Computed values

With r2SCAN, we obtain for BaCaP in P4/nmm a volume of the conventional unit cell of 181.3 Å³ and a number of formula units Z of 2.